DFT results

Crystal, Space group, Theory, Remark, Magnetic moment [μB per formula unit]
V2CTe2, P-3m1, r²SCAN+rVV10, -, 0.00
orthorhombic Ga4As2O9, Pbam, r2SCAN, -, 0.00
monoclinic InGa15Ge8S8, C2, r²SCANh, -, 0.00
tetragonal Pr2PdGa7, P-4m2, r2SCAN, 4f moments left out, 0.00
tetragonal Mn3CoNi4, P4/mmm, PBEsol, another spin order may be lower, 7.75
Cs3NbSe4, I-43m, HSE06, -, 0.00
trigonal Ta2Re2STe7, P3m1, LDA, -, 0.00
Rb3Mn2F7, I4/mmm, r²SCAN+U, -, 0.00
tetragonal URuSb2, P4/nmm, PBEsol, other calculations of this phase find no net moment, 1.22
monoclinic BaCu2S2, C2/m, r²SCAN+rVV10, -, 0.00
monoclinic ZnScO2, Pc, r2SCAN, -, 0.00
tetragonal NbCoNi14Cu14H16, P4, r2SCAN, -, 0.00
tetragonal Ba4SrFeRu2O12, P4, r²SCAN+U, the magnetic order is undecided, 0.00
hexagonal NbCo3, P6_3mc, LAK, -, 5.98
Ce2O2Te, I4/mmm, r2SCAN, -, 2.0
holmium orthoferrite (HoFeO3), -, r²SCAN0, in its own antiferromagnetic order; 4f moments left out, 0.00
orthorhombic LaNi2H5, Cmm2, r2SCAN, -, 0.00
LuMg2S3, C2/m, r2SCAN, -, 0.00
MoCrB4, R-3m, r2SCAN, -, 0.00
tsumoite (bismuth monotelluride), -, r2SCAN, -, 0.00
cubic MoCoSi, F-43m, PBEsol, another spin order may be lower, 0.55
rhombohedral BiNb2S4, R-3m, optB88-vdW, -, 0.00
rhombohedral RhCo, R-3m, r2SCAN, another spin order may be lower, 2.77
rhombohedral Mn2NiAgSb2, R3m, PBEsol, another spin order may be lower, 8.85
trigonal Li2PdCl6, P-31m, r²SCAN+rVV10, -, 0.00
Co3PtNi2, P2/m, LDA, another spin order may be lower, 6.58
monoclinic Pt3Se2, P2_1/c, r²SCAN+rVV10, -, 0.00
orthorhombic Pt2Au2IrO5, Pmn2_1, r2SCAN, the magnetic order is undecided, 0.18
trigonal In4ZrSe6, P-3m1, r²SCAN+rVV10, -, 0.00
Mn3S2Te, P3m1, HSE06, not the ground state, 15.0
orthorhombic Li4BaTe3, Cmcm, r2SCAN, -, 0.00
tetragonal ScBe2B2C, I4/mmm, r2SCAN, -, 0.00